First-principles data

Q: What does r²SCAN give for the (210) surface of A15 Ti3Hg in Pm-3n?
A: The surface energy is 1.93 J m⁻².

Task: estimate the r2SCAN + spin-orbit coupling result for orthorhombic AuInSnS3 in Cmcm (remark: The undoped crystal's own electrons and holes change the coefficient by 10 μV/K or more up to 10¹⁸ per cm³ at 900 K, and the second set's often at heavier doping and lower temperature too. Those values hang on the gap, and on giving electrons and holes the same relaxation time. r2SCAN usually makes a gap too narrow. HSE06 gives these bands a gap of 1.26 eV).
Answer: undoped thermopower at 600 K with ∇T along b 349 uV/K, undoped thermopower at 900 K with ∇T along b 220 uV/K and Seebeck coefficient S_c of the undoped material at 900 K -163 uV/K